{"compound": "alpha-MnS", "space_group": "Fm-3m", "method": "PET-OMat-S (machine-learned potential)", "remark": "not the ground state", "unit cell volume (Z = 4) [Å³]": 123.0}
{"compound": "cubic CoW", "space_group": "Pm-3m", "method": "DFT-PBEsol", "unit cell volume (2 atoms) [Å³]": 26.03, "volume per atom [Å³]": 13.02}
{"compound": "monoclinic CsCuLaTe3", "space_group": "C2/m", "method": "r2SCAN+rVV10", "unit cell volume [Å³]": 840.5, "number of formula units Z": 4}
{"compound": "V8Au", "space_group": "I4/mmm", "method": "PET-MAD-S 1.6 (machine-learned potential)", "unit cell volume (18 atoms) [Å³]": 247.4}
{"compound": "Cu4O3", "space_group": "I41/amd", "method": "rVV10", "unit cell volume [Å³]": 350.0, "number of atoms in the cell": 28}
{"compound": "La3Sb2Se", "space_group": "Immm", "method": "r2SCAN+rVV10", "unit cell volume [Å³]": 391.0, "number of formula units Z": 2}
{"compound": "trigonal AsMoO6Sr", "space_group": "P312", "method": "PBEsol+U", "unit cell volume (9 atoms) [Å³]": 120.9}
{"compound": "monoclinic Bi2O6Zn", "space_group": "C2/m", "method": "DFT-r2SCAN", "unit cell volume [Å³]": 241.2, "number of formula units Z": 2}
{"compound": "cubic Ag4ScSn", "space_group": "F-43m", "method": "SevenNet-0 (machine-learned potential)", "unit cell volume (24 atoms) [Å³]": 482.4, "volume per atom [Å³]": 20.10}
{"compound": "hexagonal NaO2Ta", "space_group": "P6_3/mmc", "method": "DFT-HSE06", "unit cell volume (Z = 2) [Å³]": 86.67}
{"compound": "rhombohedral Au3Co", "space_group": "R-3m", "method": "DFT-PBEsol", "unit cell volume (hexagonal axes) [Å³]": 187.4, "number of atoms in the cell": 12, "volume per atom [Å³]": 15.62}
{"compound": "La6BiSb3Te2", "space_group": "C2/m", "method": "r2SCAN+rVV10", "unit cell volume [Å³]": 833.3, "number of formula units Z": 2}
{"compound": "tetragonal CCaO2Sc2", "space_group": "I4/mmm", "method": "DFT-PBE", "unit cell volume [Å³]": 182.2, "number of atoms in the cell": 12, "volume per atom [Å³]": 15.18}
{"compound": "Sr5Ir4As4Br2F4", "space_group": "I4mm", "method": "r2SCAN+rVV10", "unit cell volume [Å³]": 742.9, "number of atoms in the cell": 38, "volume per atom [Å³]": 19.55}
{"compound": "hexagonal La3O", "space_group": "P6_322", "method": "optPBE-vdW", "unit cell volume (Z = 2) [Å³]": 224.4}
{"compound": "tetragonal AlAuTa", "space_group": "I4mm", "method": "PET-OMAD-S (machine-learned potential)", "unit cell volume [Å³]": 97.39, "number of formula units Z": 2}
{"compound": "hexagonal La4Pt3Te", "space_group": "P6_3/mmc", "method": "DFT-r2SCAN", "unit cell volume (Z = 2) [Å³]": 467.5}
{"compound": "orthorhombic Cu2MnO4", "space_group": "Imma", "method": "PBE+U", "unit cell volume (Z = 4) [Å³]": 351.4}
{"compound": "tetragonal InRuZr2", "space_group": "P4/mmm", "method": "AM05", "unit cell volume (Z = 1) [Å³]": 77.84}
{"compound": "rhombohedral CHfNNb", "space_group": "R3m", "method": "DFT-PBEsol", "unit cell volume (hexagonal axes) [Å³]": 135.4, "number of formula units Z": 3, "volume per atom [Å³]": 11.29}
{"compound": "zinc-blende manganese mononitride", "space_group": "F-43m", "method": "AM05", "unit cell volume [Å³]": 74.74, "number of formula units Z": 4}
{"compound": "monoclinic Ga2ScZn4", "space_group": "P2/m", "method": "DFT-r2SCAN", "unit cell volume (7 atoms) [Å³]": 112.7}
{"compound": "monoclinic MoS10Ta2W2", "space_group": "Cm", "method": "r2SCAN+D3(BJ)", "unit cell volume [Å³]": 552.4, "number of formula units Z": 2}
{"compound": "monoclinic AsBrCdS2", "space_group": "C2/m", "method": "DFT-r2SCAN", "unit cell volume [Å³]": 484.6, "number of atoms in the cell": 20}
{"compound": "orthorhombic CGdRu2Si", "space_group": "Cmcm", "method": "DFT-r2SCAN", "unit cell volume [Å³]": 302.4, "number of atoms in the cell": 20}
{"compound": "rhombohedral LiRhSSe", "space_group": "R3m", "method": "PET-MAD-S 1.6 (machine-learned potential)", "unit cell volume (hexagonal axes) [Å³]": 212.5, "number of formula units Z": 3}
{"compound": "tetragonal GeInSrZn2", "space_group": "I4mm", "method": "PET-OMAD-S (machine-learned potential)", "unit cell volume (Z = 2) [Å³]": 214.6}
{"compound": "CuAl", "space_group": "P4/mmm", "method": "DFT-r2SCAN", "unit cell volume [Å³]": 25.96, "number of formula units Z": 1}
{"compound": "tetragonal O6RuSr2Ti", "space_group": "P4/mbm", "method": "DFT-PBE", "unit cell volume [Å³]": 245.8, "number of formula units Z": 2}
{"compound": "tetragonal Cd2CrO4", "space_group": "I4/mmm", "method": "PET-OMat-S (machine-learned potential)", "unit cell volume (Z = 2) [Å³]": 169.3}
{"compound": "HfGa7", "space_group": "Fm-3m", "method": "DFT-HSE06", "unit cell volume (32 atoms) [Å³]": 568.7}
{"compound": "tetragonal CdI4Na2", "space_group": "I-42m", "method": "DFT-PBEsol", "unit cell volume [Å³]": 639.8, "number of atoms in the cell": 14, "volume per atom [Å³]": 45.70}